1. LiZrNbN3(010) surface in Cmcm: PBEsol work function Φ 3.27 eV
2. UIrGa in P-62m: r2SCAN EFG tensor eigenvalue V_zz for Ga -5.58 ×10²¹ V/m², Ga NQCC (absolute value) 23.1 MHz, highest-frequency Ga NQR line 11.7 MHz